Calculated properties

HSE06 predicts that C₁₇H₁₄FNO₃ [P2₁] has a calculated least direct gap of 5.06 eV and a calculated band gap with spin-orbit coupling of 5.06 eV.
HSE06 gives K2TlPu3O12 [R-3m] a calculated least direct gap of 2.11 eV.
HSE06 gives Bi2 O4 Se1 Th1 [P4/mmm] a calculated least direct gap of 1.49 eV, a calculated band gap with spin-orbit coupling of 0.43 eV and a calculated least direct gap with spin-orbit coupling of 1.01 eV.
HSE06 gives Ag1 Cl2 Cs2 F2 [Cmce] a calculated least direct gap of 2.87 eV.